palladium(II) selenite (No. 12) was studied in G0W0@r2SCAN, before the exciton, where its one-shot GW bandgap before subtracting the exciton binding energy equals 2.18 eV.